Compound, Space group, Method, Unit-cell volume [Å³], Number of atoms in the cell
trigonal Al₂Mg₂Se₅, P3̄m1, rev-vdW-DF2, 211.0, 9